Computed values

- barium hexafluoroantimonate (P-1): HSE06+D3 cell volume 218.2 Å³, number of formula units Z 1
- BaTi3O6 (P4/mmm): DFT-PBEsol conventional cell volume (10 atoms) 116.6 Å³
- TiSn2O6 (P42/mnm): r2SCAN+U unit cell volume 207.9 Å³, number of atoms in the cell 18
- SrCaZrTiO6 (F-43m): MACE-MPA-0 (machine-learned potential) volume of the conventional unit cell (40 atoms) 529.8 Å³, volume per atom 13.25 Å³
- TiIrO4 (Cmmm): DFT-r2SCAN cell volume V 127.2 Å³, number of atoms in the cell 12, volume per atom 10.60 Å³
- Fe2BrF5 (P4/nbm): r2SCAN+U+rVV10 unit-cell volume 252.3 Å³, number of formula units Z 2
- Pt2ZnGa2 (P-3m1): DFT-r2SCAN unit cell volume (5 atoms) 80.77 Å³
- palladium ditelluride (Pa-3): DFT-r2SCAN unit-cell volume (Z = 4) 296.6 Å³
- Ba4CeTiO8 (Cmmm): DFT-r2SCAN unit cell volume 475.4 Å³, number of atoms in the cell 28
- Hg(HF2)F·H2O (P2_1/m): r2SCAN+rVV10 unit-cell volume 151.8 Å³, number of formula units Z 2, volume per atom 9.490 Å³
- Y2Fe2In (P2/m): SOGGA11 unit cell volume (Z = 1) 110.1 Å³
- BTe (R-3m): rev-vdW-DF2 unit cell volume (hexagonal axes) 249.7 Å³, number of formula units Z 6